Calculated properties

compound; space group; case; theory; theoretical band gap [eV]
Hf2CAs; P63/mmc; on the lattice of Hf2CSb; DFT-HSE06; 0.00